DFT results

Th2Os3Ir3Si4 in P6/mmm by r²SCAN -> total spin moment 0.00 μB/formula unit
MnCo4Pd in P2/m by HSE (remark: another spin order may be lower) -> magnetic moment per formula unit 12.09 μB
Gd3InO6 in R-3 by r2SCAN+rVV10 -> magnetic moment 0.00 μB per formula unit
CrSeTe in P3m1 by r2SCAN+rVV10 -> magnetic moment per formula unit 2.46 μB
ScMn5Fe2O12 in C2/m by r²SCAN (remark: another spin order may be lower) -> net magnetic moment per f.u. 29.70 μ_B
Ca3Ni7Cu2 in R-3m by r²SCAN -> net magnetic moment 1.45 μB/formula unit
B2 FeCo in Pm-3m by r²SCAN -> total magnetic moment 4.82 μB per formula unit
Te15O32F24 in P1 by HSE -> net moment 0.00 μB/formula unit
Cs2Ge2O5 in I213 by r2SCAN+U -> net magnetic moment per f.u. 0.00 μ_B
Zr12Al3Sb in Pmmm by r²SCAN -> net magnetic moment 2.47 μB/formula unit
K2Sr2NF3 in R-3m by r2SCAN+rVV10 -> total magnetic moment 0.00 μB/formula unit
Au2MnF6 in C2/m by GGA-PBEsol (remark: another spin order may be lower) -> magnetic moment per formula unit 3.00 μB
BaCuVSe4 in I-4 by r2SCAN+rVV10 -> total spin moment per formula unit 0.00 μB
TiCo2Al in P4/mmm by GGA-PBEsol (remark: another spin order may be lower) -> net moment per formula unit 0.76 μB
PtTeCl in P21/c by r2SCAN+rVV10 -> total moment μ_tot 0.00 μB per formula unit
SbAsTeSe2 in R3m by HSE06+D3 -> net magnetic moment per f.u. 0.00 μ_B
TiTaO4 in Pc by r2SCAN+U (remark: the magnetic order is undecided) -> magnetic moment per formula unit 1.00 μB
BaMg2Si2O7 in C2/c by r²SCAN -> total spin moment per formula unit 0.00 μB
K4Zn3PdF12 in Im-3m by r²SCAN -> total spin moment 0.00 μB/formula unit
wolframite-type NiMoO4 in P2/c by r2SCAN+U -> total moment μ_tot 0.00 μB per formula unit
Mg27PtSe26 in F-43m by HSEsol -> magnetic moment 0.00 μB/formula unit
BaCu2O3 in P41212 by r²SCAN -> total magnetic moment 0.00 μB/formula unit
MgTe2O5 in Pbcn by r2SCAN+rVV10 -> total moment μ_tot 0.00 μB per formula unit
Zn2CrMnF10 in P21/c by PBE+U (remark: another spin order may be lower) -> total magnetic moment 7.0 μB per formula unit